HSE06 predicts that a vacant arsenic site in Ga8SbAs7 (F-43m) (site 24g at 0.0 0.25 0.25) (remark: further charges may be stable) has a transition level above valence band (+1/0) of 0.91 eV and a transition level below conduction band (+1/0) of 0.00 eV.
PBEsol predicts that Nb11Os (Immm) has a lowest optical phonon at the zone centre (negative if imaginary) of 114.9 cm⁻¹.
HSE06 gives a strontium atom occupying an aluminum site in melt-quenched amorphous Al40O60 (mean over sites) (remark: this method missed its lab check; a learned potential made the glass; only 1 of 6 sites gave a value) a vertical level above valence band (charge -1 to 0) of -0.11 eV and a vertical level below conduction band (charge -1 to 0) of 5.39 eV.
r2SCAN predicts that TaNb14Sn (P4/mmm) has a states at Fermi level with spin-orbit coupling of 1.15 per eV per atom.
WC predicts that a neutral vacant tin site in La3Rh2PtSn3 (P31m) (27-atom cell, from the pure elements) (remark: doubtful: it includes the strain energy of another functional's geometry) has a formation energy of 2.64 eV.
HSE06 gives Cs3Re3S4I4 (Fm-3m) an electronic permittivity of 3.88, a refractive index of 1.97, a birefringence of 0.000, a reflectance below the gap of 0.106 and an electronic polarisability of 57.6 Å³ per formula unit.
r2SCAN gives PbVO2(PO4) (P21/c) an energy above hull of 0.0 meV/atom, a cohesive energy of 5.39 eV/atom, a density of 5.49 g/cm³ and a formation energy with spin-orbit coupling of -2.245 eV/atom.
As measured, unstrained BN (hexagonal, P63/mmc) has an exciton binding energy of 130 meV. As measured, unstrained BN (zincblende, F-43m) has a refractive index of 2.1 (300 K). HSE06+BSE gives BN (P-6m2) (+1.5% uniaxial strain along [0001]) a binding energy of the lowest direct exciton of 0.718 eV, an energy of the lowest bright exciton of 5.107 eV and a refractive index at 589 nm with excitons of 2.168.
r2SCAN with spin–orbit coupling predicts that Cu2Pd3O8 (C2/m) has an orbital moments (spins along b, Cu) of 0.028 μB and an orbital moments (spins along [1 0 0.90], Cu) of 0.034 μB.
PBEsol predicts that Heusler Co2MnGa (Fm-3m) (+2% biaxial strain in the (111) plane) has a lowest optical phonon at the zone centre (negative if imaginary) of 212.0 cm⁻¹.
r2SCAN with HSE06 band edges predicts that an aluminum atom occupying a zirconium lattice site in ZrSi2O6 (C2/c) (in the growth that favours it most) has a formation energy with Fermi level in mid gap of 0.28 eV.
r2SCAN gives ScZnGa (P63/mmc) (remark: metallic, and in good metals electrons carry most of the heat) a bulk over shear modulus of 1.34, a longitudinal sound speed of 5.60 km/s, a transverse sound speed of 3.43 km/s, a mean sound speed of 3.79 km/s, a Debye temperature of 436 K and a minimum lattice thermal conductivity of 1.0 W/(m K).
MS-PBEl gives C8H6Br2N2 (Pca21) (remark: doubtful: it includes the strain energy of another functional's geometry) a formation energy of -0.02 eV/atom.
HSE06 predicts that Cs2NiTe2 (C2) has a theoretical least direct gap of 1.74 eV.
r2SCAN gives VTaGe4 (C2/m) (at 10 GPa) a density of states within about 0.2 eV of the Fermi level of 0.311 states/eV per atom.
r2SCAN+rVV10 gives melt-quenched amorphous 71.8HfO2–14.7La2O3–13.5Al2O3 (mol%) (remark: a learned potential made the glass; this method failed its lab check; its conductivities tend to be low) a Allen-Feldman thermal conductivity (600 K) of 0.930 W/(m K).
r2SCAN+U+rVV10 predicts that MnCl2·2H2O (C2/m) has an electron effective mass of 0.44 m_e.
r2SCAN+rVV10 gives Rb2CuVTe4 (Fddd) a field gradient Vzz (Rb) of -0.77 ×10²¹ V/m², a field gradient's asymmetry (Rb) of 0.61, a quadrupole coupling size (Rb) of 2.48 MHz, a highest NQR line (Rb) of 1.32 MHz, a field gradient Vzz (Cu) of -0.70 ×10²¹ V/m² and a field gradient's asymmetry (Cu) of 0.49.
r2SCAN+U predicts that NiSnO3 (R3c) (at 300 K) has a frequency below which heat is carried (50%) of 69 cm-1 and a frequency below which heat is carried (90%) of 172 cm-1.
r2SCAN predicts that Nb12CuSn3 (Pmmm) has a resistivity times mean free path along worst axis of 17.2 ×10⁻¹⁶ Ω m².
r2SCAN predicts that K2PoTeO6 (Fm-3m) has a theoretical band gap of 1.55 eV.
PBEsol predicts that Ti5Cu3Ru2 (P3m1) has a formation energy of 0.08 eV/atom.
r2SCAN predicts that CaP3 (C2/m) has a mean Bader charge (Ca) of 1.46 e and a mean Bader charge (P) of -0.49 e.
r2SCAN predicts that Zr5Ru3 (P4/mmm) has a permittivity at 633 nm (ε1) of 7.9 and a permittivity at 633 nm (ε2) of 25.